Simulation summary

* MnGaAl3 (Imma): r²SCAN net magnetic moment 0.00 μB/formula unit
* Pd3Si4Br22 (P-1): r2SCAN+rVV10 magnetic moment 0.00 μB/formula unit
* CeTh7O16 (R-3m): r²SCAN magnetic moment 0.00 μB per formula unit
* CaNpF6 (P-6m2): r2SCAN+rVV10 (remark: the magnetic order is undecided) net magnetic moment 3.00 μB/formula unit
* Cu2Ge4SiSe7 (Imm2): r²SCAN magnetic moment 0.00 μB per formula unit
* rock-salt ZrS (Fm-3m): r²SCAN magnetic moment 0.00 μB/formula unit
* KTaS3 (Cc): HSE06 magnetic moment 0.00 μB per formula unit
* YCr2Ga2C (P4/mmm): rSCAN (remark: another spin order may be lower) net magnetic moment per f.u. 3.37 μ_B
* Fe2Pd3Ni3 (Pmmm): HSE06 (remark: doubtful: it relaxed to a cell whose proportions differ from the given one's by over 8%) total spin moment 10.50 μB/formula unit
* Mn2TiTe4 (C2/m): r²SCAN total spin moment 10.00 μB per formula unit
* Th2Pt2Sn (Cmmm): r²SCAN total spin moment 0.00 μB/formula unit
* CaPt2Ga2 (I4/mmm): r²SCAN magnetic moment per formula unit 0.00 μB
* TlLuSCl2 (Pnma): r2SCAN+rVV10 magnetic moment 0.00 μB per formula unit
* ZrCrSb (Pnma): r²SCAN net moment 0.00 μB/formula unit
* K2PbMnV2O8 (P-3m1): HSE06 (remark: another spin order may be lower) total magnetic moment per formula unit 5.00 μB
* Hf6Zr7AsN12 (P-6m2): r²SCAN total spin moment 0.00 μB/formula unit